First-principles data

Compound	Symmetry	Case	Functional	Remark	Result
monoclinic HfO2	P21/c	interstitial F	PBE0	F_i(+1) can rearrange into a lower defect; the host may rearrange around F_i(0); F_i can rearrange into a lower defect	(+/0) CTL above the VBM 0.90 eV
C18H12MnN2O4	P-1	-	r2SCAN+SOC	-	orbital magnetic moment of manganese with spins along [1 −0.44 0.77] -0.001 μB; orbital magnetic moment of manganese with spins along [1 0.80 −0.13] -0.002 μB
GaNiTa	F-43m	-	r2SCAN	-	Fröhlich α (electrons) 0.115; electron polaron stabilization energy 4.2 meV; m*_pol (electron) 0.43 m_e; Frohlich coupling strength for holes 0.091; hole polaron binding energy 3.3 meV; hole-polaron mass m_pol 0.30 m_e
GaCu6Hf	P4/mmm	at the lattice parameters of HfRh6Ga	HSE03	-	computed band gap E_g 0.00 eV